| compound | symmetry | theory | net moment per formula unit [μB] |
|---|---|---|---|
| Hg2Y | P-62m | GGA-PBEsol | 0.00 |